Compound, Space group, System, Method, Remark, Result
TiSn₃O₈ (titanium tin oxide), Immm, "Ti_Sn center, 2b lattice site, (x, y, z) = (0, 0.5, 0.5), growth limit where this defect forms most easily", r²SCAN with HSE06 band edges, -, formation energy in the 0 charge state with the Fermi level at the valence band maximum 0.00 eV
double perovskite Ba₂MgMoO₆, -, "Mo_Mg center, at the defect's most favorable μ limit", r²SCAN with HSE06 band edges, further charges may be stable, formation energy in the +4 charge state with the Fermi level at the valence band maximum -12.42 eV; formation energy in the +3 charge state with the Fermi level at the valence band maximum -9.50 eV
Ag2CdSnS4, Pc, "Cr on Sn's site, in the growth that favours it most", r²SCAN+rVV10 with HSE06 band edges, -, formation energy in the +2 charge state with the Fermi level at the valence band maximum 1.12 eV; formation energy in the +1 charge state with the Fermi level at the valence band maximum 0.93 eV; formation energy in the 0 charge state with the Fermi level at the valence band maximum 1.22 eV; formation energy in the -1 charge state with the Fermi level at the valence band maximum 2.70 eV; formation energy in the -2 charge state with the Fermi level at the valence band maximum 5.07 eV
SnO, Pmn21, "interstitial Li, in the growth that favours it most", r²SCAN+rVV10 with HSE06 band edges, -, formation energy in the +1 charge state with the Fermi level at the valence band maximum 0.26 eV; formation energy in the 0 charge state with the Fermi level at the valence band maximum 2.30 eV
layered perovskite La₂Ti₂O₇, P2₁, "La_Ti center, 2a position (0.47, 0.09, 0.38), optimal growth conditions for forming this defect", r²SCAN with HSE06 band edges, further charges may be stable, formation energy in the +3 charge state with the Fermi level at the valence band maximum -0.72 eV; formation energy in the 0 charge state with the Fermi level at the valence band maximum 2.44 eV; formation energy in the -1 charge state with the Fermi level at the valence band maximum 3.76 eV
Cu3GaAl2Se6, C2, "Al vacancy, site 2a at 0 0.5 0, in the growth that favours it most", r²SCAN with HSE06 band edges, further charges may be stable, formation energy in the -2 charge state with the Fermi level at the valence band maximum 3.44 eV; formation energy in the -3 charge state with the Fermi level at the valence band maximum 4.29 eV
2H-BaNiO3, P63/mmc, "Co on Ni's site, in the growth that favours it most", r²SCAN with HSE06 band edges, -, formation energy in the +1 charge state with the Fermi level at the valence band maximum -1.26 eV; formation energy in the 0 charge state with the Fermi level at the valence band maximum 0.06 eV; formation energy in the -1 charge state with the Fermi level at the valence band maximum 2.19 eV
Sr₃InRhO₆ (strontium indium rhodium oxide), R-3c, "La_Sr center, at the defect's most favorable μ limit", r²SCAN with HSE06 band edges, further charges may be stable, formation energy in the +1 charge state with the Fermi level at the valence band maximum -1.16 eV; formation energy in the 0 charge state with the Fermi level at the valence band maximum 1.27 eV; formation energy in the -1 charge state with the Fermi level at the valence band maximum 5.23 eV
Ba₃(BO₃)P, P6₃/mmc, "K_Ba center, defect at 4f (1/3, 2/3, 0.6), optimal synthesis conditions for its formation", r²SCAN with HSE06 band edges, further charges may be stable, formation energy in the 0 charge state with the Fermi level at the valence band maximum 0.78 eV; formation energy in the -1 charge state with the Fermi level at the valence band maximum 1.01 eV
2H-WSe₂, -, "Feᵢ center, at the defect's most favorable μ limit", r²SCAN+rVV10 with HSE06 band edges, -, formation energy in the +2 charge state with the Fermi level at the valence band maximum 1.83 eV; formation energy in the +1 charge state with the Fermi level at the valence band maximum 1.76 eV; formation energy in the 0 charge state with the Fermi level at the valence band maximum 2.77 eV; formation energy in the -1 charge state with the Fermi level at the valence band maximum 4.12 eV; formation energy in the -2 charge state with the Fermi level at the valence band maximum 5.74 eV
LaPS, Pnma, "Br_S center, Wyckoff 4c, x = 0.01, y = 0.25, z = 0.31, in the chemical potential limit that most favors the defect", r²SCAN with HSE06 band edges, further charges may be stable, formation energy in the +1 charge state with the Fermi level at the valence band maximum -0.57 eV
Sr₄CaO₅ (strontium calcium oxide), I4/m, "Hᵢ center, at the defect's most favorable μ limit", r²SCAN with HSE06 band edges, -, formation energy in the +1 charge state with the Fermi level at the valence band maximum -1.33 eV; formation energy in the -1 charge state with the Fermi level at the valence band maximum 5.38 eV
WMoS₄ (tungsten molybdenum sulfide), Amm2, "Va_W center, at the defect's most favorable μ limit", r²SCAN+rVV10 with HSE06 band edges, further charges may be stable, formation energy in the +2 charge state with the Fermi level at the valence band maximum 5.22 eV; formation energy in the +1 charge state with the Fermi level at the valence band maximum 4.45 eV; formation energy in the 0 charge state with the Fermi level at the valence band maximum 4.26 eV; formation energy in the -1 charge state with the Fermi level at the valence band maximum 4.66 eV; formation energy in the -2 charge state with the Fermi level at the valence band maximum 5.45 eV; formation energy in the -3 charge state with the Fermi level at the valence band maximum 6.76 eV
MgAl₂SiN₄, I-42m, "Al_Si center, at the defect's most favorable μ limit", r²SCAN with HSE06 band edges, further charges may be stable, formation energy in the 0 charge state with the Fermi level at the valence band maximum 2.00 eV; formation energy in the -1 charge state with the Fermi level at the valence band maximum 3.23 eV
Mo₂Se₃S, P3m1, "Re_Mo center, 1b site at fractional coordinates 1/3, 2/3, 0.49, optimal growth conditions for forming this defect", r²SCAN+rVV10 with HSE06 band edges, further charges may be stable, formation energy in the +1 charge state with the Fermi level at the valence band maximum -0.14 eV; formation energy in the -1 charge state with the Fermi level at the valence band maximum 2.53 eV
Cd₃ZnO₄ (cadmium zinc oxide), Pmn2₁, "In_Cd center, 4b lattice site, (x, y, z) = (0.25, 0.33, 0.5), growth limit where this defect forms most easily", r²SCAN with HSE06 band edges, "further charges may be stable; Its formation energy is below zero at every Fermi level, so either the crystal takes up this defect in bulk, or a competing phase that would limit it isn't listed", formation energy in the +1 charge state with the Fermi level at the valence band maximum -2.08 eV; formation energy in the 0 charge state with the Fermi level at the valence band maximum -0.79 eV
NaSmSe₂ (sodium samarium selenide), R-3m, "Na_Sm center, at the defect's most favorable μ limit", r²SCAN+rVV10 with HSE06 band edges, further charges may be stable, formation energy in the 0 charge state with the Fermi level at the valence band maximum 1.81 eV; formation energy in the -1 charge state with the Fermi level at the valence band maximum 1.93 eV; formation energy in the -2 charge state with the Fermi level at the valence band maximum 2.56 eV
KAuSe, Cmcm, "interstitial H, in the growth that favours it most", r²SCAN+rVV10 with HSE06 band edges, -, formation energy in the +1 charge state with the Fermi level at the valence band maximum 0.85 eV; formation energy in the 0 charge state with the Fermi level at the valence band maximum 1.89 eV; formation energy in the -1 charge state with the Fermi level at the valence band maximum 3.27 eV
NaCa₂Si₃O₈(OH), P-1, "Li_Ca center, Wyckoff position 2i (0.36, 0.42, 0.15), at the chemical potential limit that most favours the defect", r²SCAN with HSE06 band edges, further charges may be stable, formation energy in the 0 charge state with the Fermi level at the valence band maximum 1.55 eV; formation energy in the -1 charge state with the Fermi level at the valence band maximum 3.69 eV
AlN, Fm-3m, "Si on N's site, in the growth that favours it most", r²SCAN with HSE06 band edges, further charges may be stable, formation energy in the +3 charge state with the Fermi level at the valence band maximum 4.40 eV; formation energy in the +2 charge state with the Fermi level at the valence band maximum 5.74 eV; formation energy in the +1 charge state with the Fermi level at the valence band maximum 7.40 eV; formation energy in the 0 charge state with the Fermi level at the valence band maximum 9.46 eV; formation energy in the -1 charge state with the Fermi level at the valence band maximum 11.93 eV
tetragonal garnet CaGeO₃, -, "Va_Ge center, 4b lattice site, (x, y, z) = (0, 0.25, 0.62), growth limit where this defect forms most easily", r²SCAN with HSE06 band edges, -, formation energy in the +2 charge state with the Fermi level at the valence band maximum 2.38 eV; formation energy in the +1 charge state with the Fermi level at the valence band maximum 3.82 eV; formation energy in the 0 charge state with the Fermi level at the valence band maximum 5.49 eV; formation energy in the -1 charge state with the Fermi level at the valence band maximum 7.70 eV; formation energy in the -3 charge state with the Fermi level at the valence band maximum 12.11 eV; formation energy in the -4 charge state with the Fermi level at the valence band maximum 15.26 eV
Bi₃Ga₅O₁₂ (bismuth gallium oxide), Ia-3d, "Gaᵢ center, at the defect's most favorable μ limit", r²SCAN with HSE06 band edges, further charges may be stable, formation energy in the +3 charge state with the Fermi level at the valence band maximum -2.51 eV; formation energy in the +1 charge state with the Fermi level at the valence band maximum 3.32 eV
Bi₂GeO₅, Cmc2₁, "Oᵢ center, at the defect's most favorable μ limit", r²SCAN with HSE06 band edges, further charges may be stable, formation energy in the -2 charge state with the Fermi level at the valence band maximum 5.11 eV
RhPSe, P2₁3, "Va_Se center, at the defect's most favorable μ limit", r²SCAN with HSE06 band edges, further charges may be stable, formation energy in the +2 charge state with the Fermi level at the valence band maximum 1.70 eV; formation energy in the +1 charge state with the Fermi level at the valence band maximum 2.27 eV; formation energy in the 0 charge state with the Fermi level at the valence band maximum 3.02 eV; formation energy in the -1 charge state with the Fermi level at the valence band maximum 4.51 eV
Rb₄Mg₃H₁₀ (rubidium magnesium hydride), Cmce, "Liᵢ center, chemical potential limit: equilibrium with host decomposition phases", r²SCAN with HSE06 band edges, further charges may be stable, formation energy in the +1 charge state with the Fermi level at the valence band maximum -1.73 eV; formation energy in the -1 charge state with the Fermi level at the valence band maximum 6.40 eV
Bi₄O₇ (bismuth oxide), P-1, "C_O center, 2i site, fractional coordinates 0.11, 0.91, 0.77, in equilibrium with the competing phases the host would decompose into", r²SCAN with HSE06 band edges, further charges may be stable, formation energy in the +2 charge state with the Fermi level at the valence band maximum 3.91 eV; formation energy in the +1 charge state with the Fermi level at the valence band maximum 4.82 eV; formation energy in the 0 charge state with the Fermi level at the valence band maximum 5.83 eV